DFT results

Task: estimate the r²SCAN+D3(BJ) result for a 2D form of monoclinic Nb1 S2 Te2 W1 (Cm, #8) (1 layer).
Answer: cleavage energy E_cl 0.53 J/m²

Q: What does LDA give for a sheet of NiBr2 (R-3m) (3 layers)?
A: The cleavage energy E_cl is 0.22 J/m².

Task: estimate the r²SCAN+D3(BJ) result for a sheet of SnSTe (P3m1) (5 layers).
Answer: cleavage energy E_cl 0.33 J/m²

Q: What does vdW-DF-cx give for a sheet of ZnCl2 (P42/nmc) (2 layers)?
A: The cleavage energy E_cl is 0.26 J/m².

Q: What does r²SCAN+D3(BJ) give for a 2D form of monoclinic O6 Sn5 Zn1 (Pm, #6) (1 layer)?
A: The cleavage energy E_cl is 0.42 J/m².

Task: estimate the PET-OMAD-S+D3(BJ) (machine-learned potential) result for a sheet of HfZrS4 (C2/m) (2 layers).
Answer: cleavage energy E_cl 0.71 J/m²

Q: What does PBE+D3 give for a 2D form of rhombohedral Bi1 Sb1 Se1 Te2 (R3m, #160) (2 layers)?
A: The cleavage energy E_cl is 0.50 J/m².

Q: What does PBE+D3(BJ) give for a 2D form of Td-WTe₂ (1 layer)?
A: The cleavage energy E_cl is 0.58 J/m².

Task: estimate the PET-OMat-S+D3(BJ) (machine-learned potential) result for a 2D form of rhombohedral Bi2 Mn1 Te4 (R3̄m, #166) (2 layers).
Answer: cleavage energy E_cl 0.41 J/m²

Q: What does PBE+D3(BJ) give for a 2D form of monoclinic ordered W₀.₅Mo₀.₅Se₂ (C2/m, #12) (3 layers)?
A: The cleavage energy E_cl is 0.59 J/m².

Q: What does LDA give for a sheet of 1T-HfS2 (P-3m1) (3 layers)?
A: The cleavage energy E_cl is 0.21 J/m².

Q: What does rVV10 give for a 2D form of orthorhombic C (Fmmm, #69) (4 layers)?
A: The cleavage energy E_cl is 0.46 J/m².

Q: What does PBE+D3(BJ) give for a 2D form of gamma-GaSe (R3m, #160) (2 layers)?
A: The cleavage energy E_cl is 0.31 J/m².

Task: estimate the MACE-MPA-0+D3(BJ) (machine-learned potential) result for a 2D form of rhombohedral Sb1 Sc1 Se2 Te1 (R3m, #160) (3 layers).
Answer: cleavage energy E_cl 0.52 J/m²

Q: What does LDA give for a 2D form of monoclinic Se4 Sn1 Zr1 (C2/m, #12) (1 layer)?
A: The cleavage energy E_cl is 0.22 J/m².

Task: estimate the PBE+D3(BJ) result for a 2D form of monoclinic In1 S2 Se2 Ta1 (Pm, #6) (2 layers).
Answer: cleavage energy E_cl 0.40 J/m²

Q: What does PET-OMAD-S+D3(BJ) (machine-learned potential) give for a 2D form of trigonal ordered GaTe₀.₅Se₀.₅ (P3̄m1, #164) (3 layers)?
A: The cleavage energy E_cl is 0.50 J/m².

Q: What does rev-vdW-DF2 give for a sheet of SnGeS2 (Pmc21) (2 layers)?
A: The cleavage energy E_cl is 0.57 J/m².

Task: estimate the PET-MAD-S 1.6 (machine-learned potential) result for a 2D form of rhombohedral Ga1 S1 Te1 Tl1 (R3m, #160) (4 layers) (remark: doubtful: it includes the strain energy of another functional's geometry).
Answer: cleavage energy E_cl 0.11 J/m²

Task: estimate the PET-MAD-S 1.6+D3(BJ) (machine-learned potential) result for a 2D form of trigonal ordered InSe₀.₅S₀.₅ (P3m1, #156) (4 layers).
Answer: cleavage energy E_cl 0.31 J/m²

Q: What does PBE+D3(BJ) give for a 2D form of 2H-SnS₂ (2 layers)?
A: The cleavage energy E_cl is 0.33 J/m².

Task: estimate the LDA result for a 2D form of trigonal Hf1 S1 Se1 (P3̄m1, #164) (4 layers).
Answer: cleavage energy E_cl 0.22 J/m²

Q: What does r²SCAN+D3(BJ) give for a 2D form of trigonal Ga2 Ni1 S4 (P3̄m1, #164) (1 layer) (remark: not the ground state)?
A: The cleavage energy E_cl is 0.29 J/m².

Q: What does LDA give for a 2D form of rhombohedral Cd1 P2 S6 Sn1 (R3̄, #148) (3 layers) (remark: doubtful: it includes the strain energy of another functional's geometry)?
A: The cleavage energy E_cl is 0.25 J/m².

Task: estimate the optB88-vdW result for a 2D form of 1T-PtSSe (1 layer).
Answer: cleavage energy E_cl 0.46 J/m²

Task: estimate the MACE-MPA-0+D3(BJ) (machine-learned potential) result for a 2D form of monoclinic Mo1 S1 Te1 (Cm, #8) (1 layer).
Answer: cleavage energy E_cl 0.52 J/m²

Q: What does r²SCAN+rVV10 give for a sheet of Mo2Te3S (Cm) (1 layer)?
A: The cleavage energy E_cl is 0.35 J/m².

Q: What does rev-vdW-DF2 give for a 2D form of orthorhombic B1 N1 (Fmm2, #42) (2 layers)?
A: The cleavage energy E_cl is 0.36 J/m².

Task: estimate the r²SCAN+D3(BJ) result for a sheet of ScAgP2S6 (P-31c) (2 layers).
Answer: cleavage energy E_cl 0.31 J/m²

Q: What does PET-OMat-S+D3(BJ) (machine-learned potential) give for a sheet of In4Te2SeS (Pm) (1 layer)?
A: The cleavage energy E_cl is 0.30 J/m².

Q: What does PBE+D3(BJ) give for a 2D form of tetragonal Cu1 O2 Sn1 (P4mm, #99) (4 layers)?
A: The cleavage energy E_cl is 0.40 J/m².

Task: estimate the LDA result for a 2D form of monoclinic ordered BiSbSe₀.₅Te₂.₅ (Cm, #8) (2 layers).
Answer: cleavage energy E_cl 0.38 J/m²